Formula  Space group  Method  Drude plasma energy ħΩ_p [eV]  r.m.s. Fermi speed [×10⁵ m/s]  ρλ [×10⁻¹⁶ Ω m²]  Plasma frequency along the direction where it is lowest [eV]  Maximum plasma energy ħω_p [eV]  Resistivity scaling figure of merit ρλ for the best axis [×10⁻¹⁶ Ω m²]
HfNiIr  P63/mmc  r2SCAN  4.36  4.46  12.5  4.16  4.73  10.5
Sc3CrB7  Cmcm  r2SCAN  2.12  3.09  36.9  1.05  3.36  15.7
tetragonal Hf2CrNi  P4/mmm  r2SCAN  4.56  3.96  10.0  4.56  4.57  9.96
rhombohedral Ta14AuS2  R-3  r2SCAN  2.03  1.97  25.5  1.93  2.08  24.7